crystal	space group	functional	remark	K/G	longitudinal wave speed cL [km/s]	shear-wave speed cs [km/s]	mean acoustic wave velocity [km/s]	Debye temperature θD [K]	amorphous limit of the lattice thermal conductivity [W m-1 K-1]	lab value
SrNiRh2Ga4	R-3m, rhombohedral	r²SCAN	metallic, and in good metals electrons carry most of the heat	2.26	4.39	2.32	2.59	298	0.75	-
thallous formate	Pnna, orthorhombic	r²SCAN	-	2.08	1.98	1.07	1.20	143	0.37	-
La2MgPt2	P4/mbm, tetragonal	r²SCAN	metallic, and in good metals electrons carry most of the heat	3.12	3.49	1.65	1.86	190	0.44	-
Na2NiVF7	Imma	r2SCAN+U	-	1.86	5.68	3.18	3.54	454	1.2	-
molybdenum boron carbide	Cmcm, orthorhombic	r²SCAN	metallic, and in good metals electrons carry most of the heat	1.70	8.30	4.76	5.29	723	2.1	Debye temperature = 529 K (complex orthorhombic, calorimetric, nominal composition)
Pt6Ge2Si	P-62m	r²SCAN	metallic, and in good metals electrons carry most of the heat	5.00	3.97	1.58	1.79	215	0.65	-
Ca3Pt3Al	Cmcm	r²SCAN	metallic, and in good metals electrons carry most of the heat	2.41	3.88	2.01	2.25	239	0.56	-
C5H4N2O7U	P2_1/c, monoclinic	r2SCAN+rVV10	-	2.33	3.80	1.99	2.22	302	0.90	-
YIrSn	P-62m, hexagonal	r²SCAN	metallic, and in good metals electrons carry most of the heat	2.92	4.22	2.05	2.30	248	0.61	-
ZnNiTiO4	Imma, orthorhombic	r2SCAN+U	-	2.61	7.22	3.64	4.08	553	1.7	-
PdAlCrO6	P4_2nm, tetragonal	r²SCAN	-	2.06	8.53	4.63	5.16	725	2.2	-
Ni15Al4As	P4/mmm, tetragonal	r²SCAN	metallic, and in good metals electrons carry most of the heat	2.01	6.49	3.55	3.96	530	1.5	-
Fe2MnAl	P4mm, tetragonal	r²SCAN	metallic, and in good metals electrons carry most of the heat	2.34	5.39	2.81	3.15	401	1.1	-
Sc5MgIn4	Pmmm, orthorhombic	r²SCAN	metallic, and in good metals electrons carry most of the heat	1.70	4.79	2.75	3.05	322	0.72	-
Y2AlTe	Cmcm, orthorhombic	r2SCAN+rVV10	metallic, and in good metals electrons carry most of the heat	1.65	4.86	2.82	3.13	310	0.65	-
barium hexafluorostannate	R-3m, rhombohedral	r²SCAN	-	2.26	4.21	2.22	2.48	299	0.79	-
LaRhZnSi2	I-4m2, tetragonal	r²SCAN	metallic, and in good metals electrons carry most of the heat	1.96	5.50	3.03	3.38	385	0.94	-
SrMgSbF	P4/nmm	r²SCAN	-	1.72	4.28	2.45	2.72	283	0.62	-
CaMgPt2Si2	P-3m1, trigonal	r²SCAN	metallic, and in good metals electrons carry most of the heat	2.26	4.58	2.42	2.70	307	0.76	-
AgPdIO6	P-31c, trigonal	r²SCAN	-	2.82	4.64	2.28	2.56	324	0.93	-
Fe5Co3	I4/mmm	r²SCAN	metallic, and in good metals electrons carry most of the heat	1.71	6.65	3.81	4.23	560	1.6	-
Ru2Al	Cmcm	r²SCAN	metallic, and in good metals electrons carry most of the heat	1.80	6.84	3.87	4.30	539	1.4	-
LaZr4S8	R-3m, rhombohedral	r²SCAN	metallic, and in good metals electrons carry most of the heat	1.56	5.14	3.02	3.35	344	0.74	-
dirubidium pentafluoroaluminate	P4/mmm, tetragonal	r²SCAN	-	1.66	4.02	2.32	2.58	293	0.70	-
CaLa2Ta2N6	I4/mmm, tetragonal	r²SCAN	-	1.92	5.64	3.13	3.48	423	1.1	-
Cu2MnO5	P-1	r2SCAN+U	-	2.34	5.32	2.78	3.11	400	1.1	-
La2CoCrO6	R-3, rhombohedral	r2SCAN+U	-	1.96	6.71	3.70	4.12	545	1.5	-
La2Fe2In	Immm	r²SCAN	metallic, and in good metals electrons carry most of the heat	2.20	3.63	1.93	2.16	222	0.50	-
SrNi2Zn3	Cmcm, orthorhombic	r²SCAN	metallic, and in good metals electrons carry most of the heat	2.71	4.32	2.15	2.41	280	0.73	-
SrPd5Te2	Immm, orthorhombic	r²SCAN	metallic, and in good metals electrons carry most of the heat	5.73	3.68	1.38	1.57	171	0.48	-
Ag2ZnSiO4	I-4	r²SCAN	-	7.86	4.79	1.58	1.80	228	0.80	-
MgRhAuIn	P4mm, tetragonal	r²SCAN	metallic, and in good metals electrons carry most of the heat	3.68	3.90	1.74	1.96	227	0.62	-